Sr5GeP2 (I-4) | r2SCAN | cell volume per atom 33 Å³ per atom
Nb4MoSe10 (R3m) | r2SCAN+rVV10 | resistivity–mean free path product along the worst axis 493 ×10⁻¹⁶ Ω m² | spin polarization of the current 15 %
ScTi4Al5 (P4/mmm, No. 123) | PBEsol | spin polarization near EF 5.60 % | largest local spin magnetic moment μ_spin 0.248 μ_B
Co2NiIr2Al5 (P1, No. 1), Cm-ordered | MACE-MPA-0 (machine-learned potential) | cell volume per atom 13 Å³ per atom
rock-salt tin arsenide | r2SCAN | B0 72 GPa
C7H6Cl2N2O (P21/c, No. 14) | r2SCAN | r2SCAN Eg w/o SOC 4.17 eV
Sc8In7RhF48 (R-3, No. 148) | HSE06 | calculated Eg 4.7 eV
K2Te2 (P-62m) | r2SCAN+rVV10 | electron eff. mass (ab plane) 6.6 m₀ | electron m* (∥ c) 0.086 m₀
Sr2La4Mg2RuO12 (I4/mmm) | r2SCAN | La 5d electron count per atom (filled states) 1.2 | centroid of the occupied La 5d PDOS (EF = 0) -3.08 eV | La 4f electron count per atom (filled states) 0.2 | centroid of the occupied La 4f PDOS (EF = 0) -2.30 eV | Ru 4d electron count per atom (filled states) 5.9 | centroid of the occupied Ru 4d PDOS (EF = 0) -3.96 eV
Pnma HfSi(001) on P-4m2 AlInAs2(100) [zincblende (110)] | r2SCAN+rVV10 | shortest nearest-neighbour distance across the interface 2.40 angstrom | interface dipole -0.64 eV
Hf5Zr5Sb6 (Amm2) | r2SCAN | cell volume per atom 22 Å³ per atom
Ti4Co3Ir (R-3m, No. 166) | r2SCAN | magnetic moment 0.4 Bohr magnetons per atom
wurtsalt ZnZrN2 | r2SCAN | shallow-donor binding energy in the hydrogenic effective-mass approximation 49.8 meV | effective donor Bohr radius aD 4.37 angstrom | static dielectric constant for point-charge screening 33.1
HfNi2As2 (I4/mmm) | HSE06 (remark: doubtful: it includes the strain energy of another functional's geometry) | ΔHf -0.5 eV/atom
Sn4OF6 (P212121, No. 19) | r2SCAN | C44 7.3 GPa | C55 16.9 GPa | C66 10.7 GPa
YAg3Ti4O12 (Im-3, No. 204) | r2SCAN | DOS at the Fermi level 0.24 per eV per atom